Computed values

crystal & space group & case & method & result \\
\hline
HoP5 (holmium pentaphosphide) & P2_1/m, No. 11 & T = 300 K & r2SCAN meta-GGA & lattice thermal conductivity (a) 6.4 W/(m K); lattice thermal conductivity (b) 9.1 W/(m K); lattice thermal conductivity (c) 7.9 W/(m K) \\
Ta4AlC2P & P-6m2 & - & r2SCAN meta-GGA & permittivity at 633 nm (ε1) 5.6; permittivity at 633 nm (ε2) 18 \\